Calculations on F<sub>6</sub>LiNiSr (space group P-31c) with r²SCAN+U yield a conventional cell volume of 238.5 Å³ and a number of formula units Z of 2. With r²SCAN+D3, we obtain for Pb2MnO4 (space group P-421c) a unit-cell volume (Z = 8) of 836.6 Å³ and a volume per atom of 14.94 Å³. Calculations on YMnPtP2 (space group I-4m2) with DFT-PBEsol yield a unit cell volume (10 atoms) of 148.7 Å³ and a volume per atom of 14.87 Å³. With PET-MAD-S 1.6 (machine-learned potential), we obtain for In<sub>3</sub>NaP<sub>2</sub>Te<sub>2</sub> (space group P-4m2) a cell volume V of 250.0 Å³ and a number of atoms in the cell of 8. Calculations on 33R-CSi with PET-OMAD-S (machine-learned potential) yield a unit-cell volume (hexagonal axes) of 683.1 Å³ and a number of formula units Z of 33. Calculations on zinc-blende CdSe with PET-MAD-S 1.6 (machine-learned potential) yield a conventional cell volume (8 atoms) of 230.9 Å³. With PET-OMAD-S (machine-learned potential), we obtain for HfO<sub>4</sub>W (space group Pmn2<sub>1</sub>) a volume of the conventional unit cell (12 atoms) of 141.6 Å³. With optB88-vdW, we obtain for Ge<sub>4</sub>NiPt (space group P2<sub>1</sub>2<sub>1</sub>2) a conventional cell volume (Z = 2) of 209.7 Å³ and a volume per atom of 17.47 Å³. Calculations on C<sub>3</sub>Ge<sub>4</sub>Si<sub>5</sub> (space group Cm) with DFT (r2SCAN) yield a unit cell volume of 462.2 Å³ and a number of atoms in the cell of 24. Calculations on STeZn<sub>2</sub> (space group P-4m2) with r²SCAN+rVV10 yield a cell volume (4 atoms) of 94.00 Å³. With DFT (r2SCAN), we obtain for B3 OZn a cell volume V (8 atoms) of 94.99 Å³. With HISS, we obtain for Rb2PBr5 (space group I4mm) a unit cell volume (Z = 2) of 574.6 Å³. With r²SCAN+D3(BJ), we obtain for Al<sub>2</sub>O<sub>6</sub>SnSr (space group P-3m1) a cell volume of 119.1 Å³ and a number of formula units Z of 1. With r²SCAN+rVV10, we obtain for Tl3SbS4 (space group I-43m) a volume of the unit cell of 450.7 Å³, a number of formula units Z of 2 and a volume per atom of 28.17 Å³. With DFT-PBE, we obtain for CaPd<sub>2</sub>Sn (space group Fm-3m) a cell volume of 312.3 Å³, a number of atoms in the cell of 16 and a volume per atom of 19.52 Å³. With SevenNet-0 (machine-learned potential), we obtain for Co<sub>4</sub>Ge<sub>3</sub>Hf<sub>6</sub>Si<sub>3</sub> (space group Amm2) a conventional cell volume of 501.0 Å³ and a number of formula units Z of 2.